Simulation summary

crystal & symmetry & method & remark & result & observed \\
\hline
BaO6SrWZn & F-43m, no. 216 & r²SCAN & - & energy above hull 13 meV/atom; cohesive energy 5.73 eV/atom; density 7.29 g/cm³; formation energy with spin-orbit coupling -2.689 eV/atom & - \\
Cl2Ga & Pnna, no. 52 & r²SCAN+rVV10 & - & energy above hull 30 meV/atom; cohesive energy 3.11 eV/atom; density 2.96 g/cm³ & density 2.74 g/cm³ \\
Ho2O6S & C2/c, no. 15 & r²SCAN & 4f levels left out & energy above hull 0.0 meV/atom; density 7.34 g/cm³ & - \\
LaO6SbSr2 & Fm-3m, no. 225 & r²SCAN & - & energy above hull 104 meV/atom; cohesive energy 5.46 eV/atom; density 5.62 g/cm³; formation energy with spin-orbit coupling -2.744 eV/atom & density 5.91 g/cm³ (cubic) \\
CeIO9V2 & Pbcm, no. 57 & r²SCAN & - & energy above hull 22 meV/atom; cohesive energy 5.33 eV/atom; density 4.62 g/cm³; formation energy with spin-orbit coupling -2.234 eV/atom & - \\
F6NpTl2 & P42/mnm, no. 136 & r²SCAN+U & - & energy above hull 51 meV/atom; density 6.08 g/cm³ & - \\
Hg2IRb & Cmcm, no. 63 & r²SCAN+rVV10 & - & energy above hull 90 meV/atom; cohesive energy 1.71 eV/atom; density 6.83 g/cm³; formation energy with spin-orbit coupling -0.728 eV/atom & - \\
C8H13I2NO & P21, no. 4 & r²SCAN+rVV10 & - & energy above hull 169 meV/atom; cohesive energy 4.28 eV/atom; density 2.25 g/cm³; formation energy with spin-orbit coupling -0.171 eV/atom & - \\
MnNa2O8S2 & C2/c, no. 15 & r²SCAN+U & - & energy above hull 1 meV/atom; density 3.07 g/cm³ & - \\
C10H6O2N2F6 & P-1 & r²SCAN+rVV10 & - & energy above hull 213 meV/atom; cohesive energy 5.04 eV/atom; density 2.00 g/cm³ & - \\
AuMnS2Tl & Cmme, no. 67 & r²SCAN & - & energy above hull 22 meV/atom; cohesive energy 3.56 eV/atom; density 7.39 g/cm³; formation energy with spin-orbit coupling -0.593 eV/atom & - \\
ordered Ba0.5Ca1.5Ge & Pmc21, no. 26 & r²SCAN & - & energy above hull 22 meV/atom; cohesive energy 3.37 eV/atom; density 3.62 g/cm³ & - \\
Cu4HfTe4 & I-42m, no. 121 & r²SCAN+rVV10 & - & energy above hull 54 meV/atom; cohesive energy 4.02 eV/atom; density 7.19 g/cm³; formation energy with spin-orbit coupling -0.325 eV/atom & - \\
K2NaScCl6 & P21/c & r²SCAN+rVV10 & - & energy above hull 0.0 meV/atom; cohesive energy 3.91 eV/atom; density 2.31 g/cm³ & - \\
Ba2CdBiSb & Cmc21 & r²SCAN+rVV10 & - & energy above hull 0.0 meV/atom; cohesive energy 3.24 eV/atom; density 6.18 g/cm³; formation energy with spin-orbit coupling -1.010 eV/atom & - \\
LiRbS2Sn & C2/m, no. 12 & r²SCAN+rVV10 & - & energy above hull 30 meV/atom; cohesive energy 3.51 eV/atom; density 3.40 g/cm³; formation energy with spin-orbit coupling -1.096 eV/atom & - \\
ordered Mg0.5Cd0.5Br2 & C2/m, no. 12 & r²SCAN+rVV10 & - & energy above hull 7 meV/atom; cohesive energy 2.88 eV/atom; density 4.56 g/cm³ & - \\
Cs2KAlBi2 & Ibam & r²SCAN+rVV10 & - & energy above hull 0.0 meV/atom; cohesive energy 2.40 eV/atom; density 4.93 g/cm³; formation energy with spin-orbit coupling -0.498 eV/atom & - \\
Mg2Na3O6Tc & C2/m, no. 12 & r²SCAN & - & energy above hull 1 meV/atom; cohesive energy 4.68 eV/atom; density 4.03 g/cm³ & - \\
OS2Y2 & P21/c, no. 14 & r²SCAN & - & energy above hull 11 meV/atom; cohesive energy 6.35 eV/atom; density 4.43 g/cm³ & - \\
Cl4K2Mg & I4/mmm, no. 139 & r²SCAN+rVV10 & - & energy above hull 14 meV/atom; cohesive energy 3.55 eV/atom; density 2.18 g/cm³ & - \\
NiPd5Te & P4/mmm, no. 123 & r²SCAN & - & energy above hull 51 meV/atom; cohesive energy 4.05 eV/atom; density 10.36 g/cm³; formation energy with spin-orbit coupling -0.121 eV/atom & - \\
C9H11BBrF4FeO2Sb & P-1, no. 2 & r²SCAN+rVV10 & - & energy above hull 154 meV/atom; cohesive energy 4.72 eV/atom; density 2.42 g/cm³; formation energy with spin-orbit coupling -0.720 eV/atom & - \\
KO4RuTl & P-1, no. 2 & r²SCAN+rVV10 & - & energy above hull 52 meV/atom; cohesive energy 4.28 eV/atom; density 5.88 g/cm³; formation energy with spin-orbit coupling -1.204 eV/atom & - \\